DFT results

Calculations on Mg4Se3 (P-43m, no. 215) with r2SCANh yield a volume of the conventional unit cell (7 atoms) of 186.1 Å³.
Calculations on Ta2CSe2 (P-3m1, no. 164) with vdW-DF-cx yield a unit-cell volume (Z = 1) of 84.65 Å³.
Calculations on Zn2InVAs4 (I-4) with DFT-PBE yield a conventional cell volume (16 atoms) of 390.5 Å³.
Calculations on ordered Si0.5Ge0.5 (P-6m2, no. 187) with GFN1-xTB (tight binding) yield a unit cell volume of 184.1 Å³ and a number of atoms in the cell of 8.